tetragonal ordered Ta<sub>1.5</sub>Nb<sub>1.5</sub>Ru (I4mm) was studied in mBEEF, where its unit cell volume equals 262.1 Å³, its number of atoms in the cell equals 16 and its volume per atom equals 16.38 Å³.
orthorhombic AgTlS (Pnma) was studied in PET-MAD-S 1.6 (machine-learned potential) (remark: doubtful: it relaxed to a cell whose proportions differ from the given one's by over 8%), where its unit cell volume equals 296.5 Å³ and its number of atoms in the cell equals 12.